Computed values

HSE06 run on amorphous O60Y40, C interstitial defect (C_i), mean across sites (remark: this method missed its lab check; a learned potential made the glass) finished: ε_vert(-3→-2) − E_VBM = 2.24 eV, -3 → -2 charge transition level below the conduction band bottom, atoms fixed in the relaxed structure of charge state -3 = 2.92 eV, ε_vert(-3→-4) − E_VBM = 4.81 eV, -3 → -4 charge transition level below the conduction band bottom, atoms fixed in the relaxed structure of charge state -3 = 0.34 eV, ε_vert(-4→-3) − E_VBM = 2.89 eV, -4 → -3 charge transition level below the conduction band bottom, atoms fixed in the relaxed structure of charge state -4 = 2.26 eV
r2SCAN run on Ni2Ir (I4/mmm) finished: ρλ along the worst axis = 10.2 ×10⁻¹⁶ Ω m², current spin polarisation P = 5 %
r2SCAN+rVV10 run on TlHg3Cd3SnAs3Se12 (P1), (201) surface finished: surface energy per unit area = 0.42 J/m^2
r2SCAN+U run on SrNi2V2O8 (R-3), at a temperature of 300 K finished: 50% thermal conductivity accumulation frequency at 100 nm grain size = 119 1/cm, 90% thermal conductivity accumulation frequency at 100 nm grain size = 380 1/cm
r2SCAN+rVV10 run on C10H8Cl2HgN2S2 (C2/c) finished: density-of-states mass of conduction electrons = 9.6 mₑ, effective DOS N_c (T = 300 K) = 7.5e+20 per cm³, energy distance from the lowest conduction band to the next = 0.00 eV, hole effective mass = 7.4 mₑ, valence band DOS mass = 9.7 mₑ, effective density of states for holes at room temperature = 7.6e+20 per cm³
r2SCAN run on CaBe2As2 (P-3m1) finished: α_e = 0.651, polaronic binding energy of a conduction electron = 27 meV, m*_pol (electron) = 0.49 mₑ, hole Fröhlich coupling constant = 0.426, binding energy E_pol of a hole polaron = 18 meV, m_pol (holes) = 0.34 mₑ
r2SCAN+U run on NiMn7(PO4)12 (P1) finished: magnetic moment = 0.07 Bohr magnetons per atom
r2SCAN run on VPt7 (I4/mmm) (remark: metallic, and in good metals electrons carry most of the heat) finished: B/G ratio = 3.00, longitudinal wave velocity = 4.38 km/s, transverse acoustic velocity = 2.10 km/s, mean sound velocity v_m = 2.36 km/s, θ_D = 285 K, minimal lattice thermal conductivity (k_min) = 0.78 W/mK
r2SCAN run on ScTa3Fe8 (R3m) finished: saturation magnetization = 1.09 T, spin polarisation at the Fermi level = 27 %
r2SCAN run on Cu2C2N3H2Br2 (C2/c) finished: magnetic moment = 0.00 Bohr magnetons per atom
r2SCAN+rVV10 run on Na2ThTe3 (C2/m) finished: average partial charge on sodium by Bader partitioning = 0.85 e, average partial charge on thorium by Bader partitioning = 2.07 e, average partial charge on tellurium by Bader partitioning = -1.26 e
r2SCAN run on Hf4CN3 (Pm-3m) finished: Fermi-level DOS projected onto Hf 5d orbitals (per eV per Hf atom) = 0.40, Fermi-level DOS projected onto C 2p orbitals (per eV per C atom) = 0.12, Fermi-level DOS projected onto N 2p orbitals (per eV per N atom) = 0.091
r2SCAN run on CoRh6Ir (P4/mmm) finished: principal component of the electric field gradient at the cobalt site = 4.91 ×10²¹ V/m², η of the EFG at Co = 0.00, unsigned quadrupole coupling constant (QCC) of Co = 49.9 MHz, Co NQR frequency ν_NQR (highest line) = 10.7 MHz
r2SCAN run on Rh2In3 (P-3m1) finished: ω_p = 5.60 eV, square root of the mean-square Fermi velocity = 5.97 ×10⁵ m/s, ρλ = 10.1 ×10⁻¹⁶ Ω m², ω_p,min = 5.12 eV, largest intraband plasma frequency = 5.82 eV, resistivity scaling figure of merit ρλ for the best axis = 9.19 ×10⁻¹⁶ Ω m²
r2SCAN run on TaCrNi (Amm2) finished: 5d orbital population per Ta atom (occupied states) = 4.0, centroid of the occupied Ta 5d PDOS (E_F = 0) = -2.41 eV, 3d orbital population per Cr atom (occupied states) = 5.1, centroid of the occupied Cr 3d PDOS (E_F = 0) = -2.17 eV, 3d orbital population per Ni atom (occupied states) = 8.7, centroid of the occupied Ni 3d PDOS (E_F = 0) = -2.56 eV
r2SCAN+rVV10 run on YInCl4 (C2/c) finished: average partial charge on yttrium by Bader partitioning = 2.19 e, average partial charge on indium by Bader partitioning = 0.81 e, average partial charge on chlorine by Bader partitioning = -0.75 e